Calculated properties

When C2H6N4S in #2 is calculated with r2SCAN+rVV10, the C45 is -0.3 GPa, the C46 is -1.5 GPa and the C56 is 0.2 GPa. When SrCa2 in #139 is calculated with DFT-r2SCAN, the average volume per atom is 47.4 Å³ per atom. When a Cl-on-S substitution (Cl_S) in Ge2P2S6 in #7 (2a site at x = 0.48, y = 0.45, z = 0.28, growth conditions giving the lowest defect formation energy) is calculated with r2SCAN+rVV10 with HSE06 band edges, the defect formation energy ΔHD,q (q = +1, EF = EV) is -0.29 eV and the defect formation energy ΔHD,q (q = -1, EF = EV) is 2.33 eV. We ran DFT-r2SCAN on the (001) surface of Ba2Cu2FeF12 in P-1 (ending in half a plane of F over half a plane of F and Cu) and found that its perpendicular relaxation of the outermost fluorine atoms away from the slab's central plane is -0.15 Å. When CsRbBe2As2 in #8 is calculated with DFT-HSE06, the calculated direct band gap is 2.24 eV and the calculated band gap with SOC is 2.22 eV. When lithium nitridovanadate in #137 is calculated with DFT-r2SCAN, the electron mass m* in the basal (ab) plane is 1.6 mₑ and the electron effective mass along c is 3.0 mₑ. We ran WC on PtAg3 in #194 (initial space group P63/mmc) (remark: doubtful: it includes the strain energy of another functional's geometry) and found that its formation energy from the elements is 0.18 eV per atom. When the (001) surface of Zr2Pd2GaBi in I-42d (ending in Zr over GaBi, from the bulk band edges) is calculated with DFT-r2SCAN, the surface ionization energy is 4.16 eV.